Zn$_4$SeS$_3$(100) surface in No. 215, outermost layer a half-occupied layer of Zn, subsurface SeS, from the bulk band edges
functional: r2SCAN
VBM depth below vacuum: 5.8 eV

Cu$_2$HgSiTe$_3$Se(110) surface in No. 8, outermost layer a half-occupied layer of Hg, subsurface Te, Cu and Se, from the bulk band edges
functional: HSE06
VBM depth below vacuum: 4.8 eV

Na$_3$AlH$_6$ (sodium hexahydroaluminate) in No. 14, (010) facet, outermost layer H, subsurface H and NaH, from the bulk band edges
functional: r2SCAN
VBM depth below vacuum: 5.4 eV

KAs(001) surface in No. 19, 5.8 Å film
functional: WC
VBM depth below vacuum: 1.6 eV

NiCoCr$_4$S$_8$(110) surface in No. 216, outermost layer 2 S, subsurface 2 Cr, from the bulk band edges
functional: HSE06
VBM depth below vacuum: 6.4 eV

Sr$_2$NbN$_3$(10$\bar{1}$) surface in No. 15, outermost layer SrNb, subsurface N, from the bulk band edges
functional: HSE06
VBM depth below vacuum: 3.3 eV

BaZrO3 in Imma, (010) surface, ending in ZrO2 over BaO, from the bulk band edges
functional: HSE06
VBM depth below vacuum: 6.3 eV

Ca2GaMoO6 in P21/c, (001) surface, ending in 2 O over GaMo, from the bulk band edges
functional: r2SCAN+U
VBM depth below vacuum: 5.2 eV

C$_6$H$_6$O$_4$(10$\bar{2}$) surface in No. 11, outermost layer a half-occupied layer of H, subsurface H (out of CH), C (out of C$_2$O), O (out of H$_2$O), O (out of C$_2$H$_2$O), C$_2$H$_2$ (out of C$_2$H$_2$O), 2 H (out of H$_2$O), CO (out of C$_2$O), C (out of CH), CO, a half-occupied layer of H and CO, from the bulk band edges
functional: HSE06
VBM depth below vacuum: 7.9 eV

CdAlSbS(010) surface in No. 33
functional: r2SCAN
VBM depth below vacuum: 5.4 eV

Ni$_3$Se$_4$O$_{10}$Cl$_2$(010) surface in No. 12, outermost layer a half-occupied layer of NiCl$_2$, subsurface 3 O, from the bulk band edges
functional: HSE06
VBM depth below vacuum: 7.6 eV

LiNO3 (10-11) surface in R-3c, No. 167, a half layer of LiO2 termination above NO, from the bulk band edges
functional: HSE06
VBM depth below vacuum: 8.4 eV